DFT results

## ScZr3N4 [Pm-3m], interstitial N
DFT (r2SCAN) results
lattice volume expansion due to a single nitrogen interstitial: 12.7 Å³
change in total magnetic moment of the cell on adding one N atom: 0.00 μ_B

## tetragonal Nb3B2 [P4/mbm, no. 127], interstitial N (N_i)
DFT (PBEsol) results
lattice volume expansion due to a single nitrogen interstitial: 7.8 Å³
change in total magnetic moment of the cell on adding one N atom: 0.00 μ_B